According to AM05, cubic CsRbCdNiF6 [F-43m, cubic] (AFM, alternating (111) planes) (remark: doubtful: it includes the strain energy of another functional's geometry) has an energy with respect to the ferromagnetically initialized state of -14.00 meV per Ni atom.